At the r2SCAN+rVV10 level, C7H5NO4 (P-1, #2) shows a cell volume of 323.0 Å³ and a number of formula units Z of 2.